Computed values

Within r²SCAN+rVV10, a (0 0 1) slab of F$_8$GeSn$_2$ (C2/m) (terminated by Sn over F) is found to have a change in distance of the outermost Sn atoms from the slab midplane on relaxation of -0.01 Å. A (1 1 1) slab of anti-bixbyite calcium nitride (terminated by 3 Ca over 3 Ca and 3 Ca) was studied in r2SCAN, where its change in distance of the outermost Ca atoms from the slab midplane on relaxation equals -0.06 Å.